Within DFT (PBEsol), SrAgGaN in P4/nmm is found to have a minimum optical phonon frequency ω_min at the Γ point (imaginary modes negative) of 64.55 cm^-1, an ab-plane electron-phonon resistivity at room temperature of 18.32 μΩ-cm, a phonon-limited resistivity along the c axis at room temperature of 156.5 μΩ-cm, an electron-phonon coupling parameter of 0.405 and an electronic mean free path ℓ at room temperature of 11.03 nm.
Within AM05, UCuAs₂ in P4/nmm is found to have a N(E) within ~0.2 eV of EF of 1.724 states/eV per atom, a degree of spin polarisation around EF of 81.28 % and a largest on-site spin moment of 1.961 μB.
NbNi in R-3m was studied in r2SCAN meta-GGA, where its D_calc equals 8.98 g/cm3, its energy above the convex hull of competing phases equals 11 meV atom⁻¹, its cohesive energy Ec equals 5.75 eV/atom and its Fermi-level density of states equals 0.88 per eV per atom.
Ca3P2F in C2/c was studied in r2SCAN meta-GGA, where its C44 equals 22.1 GPa, its C55 equals 34.2 GPa, its C66 equals 24.1 GPa, its C15 equals -9.2 GPa, its C25 equals -0.5 GPa and its C35 equals -0.6 GPa.
Within r2SCAN meta-GGA, LaTi2O5 in Pmmn is found to have a calculated energy gap of 0.06 eV.
Within HSE06 hybrid DFT, the (101) surface of MnAlSi in I4mm (outermost layer Al, subsurface Mn, from the bulk band edges) is found to have a surface ionization potential of 4.65 eV.
MgIr3 in Imm2 (at 6 GPa) was studied in HISS+SOC, where its calculated energy gap equals 0.00 eV.
Within HISS, the (110) surface of BeGeSb2 in I-42d (10.3 Å film) is found to have a surface EA of 4.57 eV.